DFT results

r²SCAN gives MgAuZn (I4mm) a calculated E_gap of 0.00 eV. r²SCAN predicts that the FeTa2N3 (10-14) surface (P6_3/mmc) has a WF of 4.11 eV. r2SCAN+SOC gives electrons in Sr3TiO5 (I4/mcm) a S (300 K, doping 1e+18 cm⁻³) of -598 μV K⁻¹, a S (300 K, doping 1e+19 cm⁻³) of -400 μV K⁻¹, a S (300 K, doping 1e+20 cm⁻³) of -212 μV K⁻¹ and a S (300 K, doping 1e+21 cm⁻³) of -78 μV K⁻¹. r2SCAN+rVV10 gives Tl3CrSb2Te6 (C2/m) a Te 5p projected DOS at the Fermi level (states/eV per Te atom) of 0.019. r²SCAN gives LiNbFeSi (F-43m) a convex hull distance ΔE_hull of 97 meV/atom, a cohesive energy per atom of 4.66 eV/atom and a D_calc of 6.29 g cm⁻³. HSE gives Be12Sn2O15 (P3m1) a calculated smallest direct gap of 4.74 eV. r2SCAN+rVV10 gives SrYAuSe3 (C2/m) a V_zz at the Sr nucleus of -2.53 ×10²¹ V/m², an asymmetry parameter η of the Sr EFG tensor of 0.94, a magnitude of C_Q(Sr) of 18.6 MHz, a frequency of the uppermost Sr NQR line of 2.87 MHz, a V_zz at the Y nucleus of 1.95 ×10²¹ V/m² and an asymmetry parameter η of the Y EFG tensor of 0.38. r²SCAN predicts that the LaTiGe3 (10-12) surface (P6_3/mmc) has a surface energy per unit area of 1.28 J m⁻². r2SCAN, harmonic gives SrPdAl6 (P4/mmm) a frequency of the lowest-lying optic mode at the Brillouin-zone centre (r²SCAN, imaginary taken as negative) of 101 cm⁻¹, an ω_max(Γ) (r2SCAN, no LO-TO splitting) of 391 cm⁻¹, a r2SCAN minimum phonon frequency ω_min over cell-doubling modes (< 0 if imaginary) of 65 cm⁻¹, a largest-magnitude imaginary frequency in the r2SCAN phonon spectrum (shown as negative, 0 if none) of 0 cm⁻¹, a highest r2SCAN phonon frequency of 392 cm⁻¹ and a r²SCAN mean phonon frequency of 214 cm⁻¹. r2SCAN with HSE06 band edges gives V_Sn in Ba2TiSnO6 (Fm-3m) (in the growth environment that most promotes this defect) a defect formation energy at mid-gap of 0.92 eV. r²SCAN predicts that AgSO3F (P2_1) has an elastic constant C46 of -0.3 GPa. r2SCAN+U gives Li5Ni4MnO10 (P-1) an electron band mass of 2.40 m_0.